CdHg2STe2 [I-4m2] | PET-MAD-S 1.6 (machine-learned potential) | unit cell volume (12 atoms): 384.7 Å³